Simulation summary

cesium hydrogen monofluorophosphate (CsHPO3F) (P-1, no. 2); r2SCAN; hole mass (at 2° from b): 3.5 m_e; hole mass (at 16° from [10−1]): 35 m_e
CoMnFeO4 (P4122); r2SCAN+U; shear modulus: 66.7 GPa; Young's modulus: 177 GPa; Poisson ratio: 0.33; density: 5.13 g/cm³; hydrostatic bulk modulus: 173 GPa; universal anisotropy index: 0.76
Rb2ZrI6O18 (R-3, no. 148); r2SCAN; energy above hull: 0.0 meV/atom; cohesive energy: 3.39 eV/atom; density: 4.81 g/cm³; formation energy with spin-orbit coupling: -0.939 eV/atom
HgAg2SiSe3Te (Cm, no. 8); HSE12s; computed band gap: 0.86 eV
ThRb2Cl8 (C2/m, no. 12); r2SCAN+SOC; valence spin splitting: 0.00 meV; valence spin splitting coefficient α: 0.00 eV Å; conduction spin splitting: 0.00 meV; conduction spin splitting coefficient α: 0.00 eV Å
iron(III) tantalate (FeTaO4) (I41/a, no. 88); r2SCAN; density: 8.19 g/cm³; energy above competing phases: 66 meV/atom; cohesive energy: 6.44 eV/atom
AlGaBeSe4 (I-4, no. 82); LDA; mean electron effective mass: 0.17 m_e
sulphur dioxide (SO2) (Aea2, no. 41), under an applied pressure of 1 GPa; r2SCAN; hole mass (harmonic mean over directions): 1.849 m_e
β-gallium(III) oxide, Ga-vacancy-assisted migration of Ga-site Sc, -3 charge state; r2SCAN (remark: r2SCAN's barrier changed by -0.47 eV from the smaller supercell to the larger, so it may not be converged in the cell's size; this method missed its lab check); migration barrier (along [0 1 0]): 1.84 eV
PtTl3Li3O8 (R-3m, no. 166); r2SCAN; energy above hull: 32 meV/atom; cohesive energy: 3.80 eV/atom; density: 8.60 g/cm³; formation energy with spin-orbit coupling: -1.158 eV/atom
GaCuU (P63/mmc, no. 194), (10-10) surface plane, top layer CuGa, then 2 U; r2SCAN; tensile surface stress averaged over directions: 1.6 N/m
Pt2ScSi (Cmcm, no. 63), (112) surface plane; r2SCAN; work function: 4.57 eV
PbZn2SnSe4 (Pmmm); MVS; density of states within about 0.2 eV of the Fermi level: 0.191 states/eV per atom
AuAgCo4Y6 (I4/mmm, no. 139); r2SCAN (remark: doubtful); shear modulus (Hill average): 38.65 GPa; Young's modulus (Hill average): 99.33 GPa; elastic constant C11: 127.4 GPa; elastic constant C12: 42.06 GPa; elastic constant C13: 57.33 GPa; elastic constant C33: 125.4 GPa
Fe3B2 (P4/mbm), at 1.5 GPa; PBEsol; net magnetic moment: 1.00 μB/atom
largely disordered LuTi on amorphous HfO2 with 2 O/nm² between them; r2SCAN with HSE06 band edges (remark: a learned potential made the glass; doubtful); hole barrier: 4.556 eV